| formula | space group | system | theory | remark | highest-frequency Γ mode without LO–TO splitting [cm^-1] |
|---|---|---|---|---|---|
| TiPt2Al | #123 | - | PBEsol | without LO-TO splitting | 345 |
| CaMgAsCl | #166 | under 6 GPa pressure | HSE06+D3 | without LO-TO splitting | 328 |
| Rb2PbThSe4 | #10 | - | r2SCAN+rVV10 | without LO-TO splitting | 172 |
| VMn2 | #139 | - | PBEsol | without LO-TO splitting | 344 |